r2SCAN predicts that Zn₈Ag (I4/mmm) has a bare conduction-electron plasma energy Ep of 9.44 eV, a smallest eigenvalue of the unscreened plasma frequency tensor of 9.13 eV, a first (lowest) plasmon energy of 11.53 eV, a localized surface plasmon resonance quality factor −ε1/ε2 at 633 nm of 2.9, an opaque-surface solar absorptance α_sol of 11 % and a luminous transmittance of a 10 nm thick film of 21 %.
r2SCAN gives Pt₂NiLa₄ (C2/m) a bare conduction-electron plasma energy Ep of 2.92 eV, a smallest eigenvalue of the unscreened plasma frequency tensor of 2.52 eV, a first (lowest) plasmon energy of 11.13 eV, a localized surface plasmon resonance quality factor −ε1/ε2 at 633 nm of 0.06, an opaque-surface solar absorptance α_sol of 44 % and a luminous transmittance of a 10 nm thick film of 29 %.
r2SCAN predicts that Zn₅Cu (Cm) has a bare conduction-electron plasma energy Ep of 8.33 eV, a smallest eigenvalue of the unscreened plasma frequency tensor of 8.09 eV, a first (lowest) plasmon energy of 12.43 eV, a localized surface plasmon resonance quality factor −ε1/ε2 at 633 nm of 0.05, an opaque-surface solar absorptance α_sol of 27 % and a luminous transmittance of a 10 nm thick film of 9 %.
r2SCAN predicts that PtSr₂GeN (P2₁/m) has a bare conduction-electron plasma energy Ep of 3.16 eV, a smallest eigenvalue of the unscreened plasma frequency tensor of 1.26 eV, a first (lowest) plasmon energy of 11.44 eV, an opaque-surface solar absorptance α_sol of 54 % and a spectral width of the indefinite-permittivity range of 1.05 eV.
r²SCAN+rVV10 predicts that NiBiTe (P3m1) has a bare conduction-electron plasma energy Ep of 5.41 eV, a smallest eigenvalue of the unscreened plasma frequency tensor of 4.05 eV, a first (lowest) plasmon energy of 17.08 eV, a localized surface plasmon resonance quality factor −ε1/ε2 at 633 nm of 0.04, an opaque-surface solar absorptance α_sol of 38 % and a luminous transmittance of a 10 nm thick film of 18 %.
r2SCAN gives Co₃Th₇ (P6₃mc) a bare conduction-electron plasma energy Ep of 2.01 eV, a smallest eigenvalue of the unscreened plasma frequency tensor of 1.88 eV, a first (lowest) plasmon energy of 13.09 eV, a localized surface plasmon resonance quality factor −ε1/ε2 at 633 nm of 0.51, an opaque-surface solar absorptance α_sol of 28 % and a luminous transmittance of a 10 nm thick film of 15 %.
r2SCAN predicts that InPd₆Y (P4/mmm) has a bare conduction-electron plasma energy Ep of 3.90 eV, a smallest eigenvalue of the unscreened plasma frequency tensor of 3.70 eV, a first (lowest) plasmon energy of 9.39 eV, an opaque-surface solar absorptance α_sol of 43 %, a luminous transmittance of a 10 nm thick film of 17 % and a spectral width of the indefinite-permittivity range of 0.00 eV.
r2SCAN gives FeMn₂B₂ (P4/mbm) a bare conduction-electron plasma energy Ep of 3.54 eV, a smallest eigenvalue of the unscreened plasma frequency tensor of 3.45 eV, a localized surface plasmon resonance quality factor −ε1/ε2 at 633 nm of 0.24, an opaque-surface solar absorptance α_sol of 38 %, a luminous transmittance of a 10 nm thick film of 24 % and a spectral width of the indefinite-permittivity range of 0.00 eV.
r2SCAN predicts that Au₂AgMg₂ (C2/m) has a bare conduction-electron plasma energy Ep of 7.68 eV, a smallest eigenvalue of the unscreened plasma frequency tensor of 7.04 eV, a localized surface plasmon resonance quality factor −ε1/ε2 at 633 nm of 1.1, an opaque-surface solar absorptance α_sol of 21 %, a luminous transmittance of a 10 nm thick film of 32 % and a spectral width of the indefinite-permittivity range of 0.00 eV.
r2SCAN gives InCu₂Y (P6₃/mmc) a bare conduction-electron plasma energy Ep of 4.68 eV, a smallest eigenvalue of the unscreened plasma frequency tensor of 4.27 eV, a first (lowest) plasmon energy of 12.65 eV, an opaque-surface solar absorptance α_sol of 43 %, a luminous transmittance of a 10 nm thick film of 34 % and a spectral width of the indefinite-permittivity range of 0.00 eV.
r2SCAN predicts that WCrSi2 (P4mm) has a bare conduction-electron plasma energy Ep of 3.20 eV, a smallest eigenvalue of the unscreened plasma frequency tensor of 2.70 eV, a first (lowest) plasmon energy of 22.90 eV, an opaque-surface solar absorptance α_sol of 45 %, a luminous transmittance of a 10 nm thick film of 18 % and a spectral width of the indefinite-permittivity range of 0.00 eV.
r2SCAN gives Hf₈C₃P₂N₃ (P3̄m1) a bare conduction-electron plasma energy Ep of 3.09 eV, a smallest eigenvalue of the unscreened plasma frequency tensor of 1.16 eV, a first (lowest) plasmon energy of 21.27 eV, a localized surface plasmon resonance quality factor −ε1/ε2 at 633 nm of 0.43, an opaque-surface solar absorptance α_sol of 41 % and a luminous transmittance of a 10 nm thick film of 32 %.
r2SCAN predicts that PdPtZn2 (Fm-3m) has a bare conduction-electron plasma energy Ep of 7.15 eV, a first (lowest) plasmon energy of 18.32 eV, a localized surface plasmon resonance quality factor −ε1/ε2 at 633 nm of 0.57, an opaque-surface solar absorptance α_sol of 30 %, a luminous transmittance of a 10 nm thick film of 37 % and a mean imaginary part of the interband dielectric function from 800 to 2500 nm of 22.
r2SCAN predicts that ZnPtRh (Pm) has a bare conduction-electron plasma energy Ep of 5.77 eV, a smallest eigenvalue of the unscreened plasma frequency tensor of 4.61 eV, a localized surface plasmon resonance quality factor −ε1/ε2 at 633 nm of 0.70, an opaque-surface solar absorptance α_sol of 29 %, a luminous transmittance of a 10 nm thick film of 22 % and a spectral width of the indefinite-permittivity range of 0.00 eV.
r2SCAN predicts that SnRh₂S₃ (P3̄m1) has a bare conduction-electron plasma energy Ep of 1.61 eV, a smallest eigenvalue of the unscreened plasma frequency tensor of 1.54 eV, a first (lowest) plasmon energy of 20.56 eV, an opaque-surface solar absorptance α_sol of 50 %, a luminous transmittance of a 10 nm thick film of 26 % and a spectral width of the indefinite-permittivity range of 0.00 eV.
r2SCAN predicts that Nb₃Ti₂Si₄ (P2₁/c) has a bare conduction-electron plasma energy Ep of 2.97 eV, a smallest eigenvalue of the unscreened plasma frequency tensor of 2.85 eV, a first (lowest) plasmon energy of 19.41 eV, an opaque-surface solar absorptance α_sol of 44 %, a luminous transmittance of a 10 nm thick film of 25 % and a spectral width of the indefinite-permittivity range of 0.00 eV.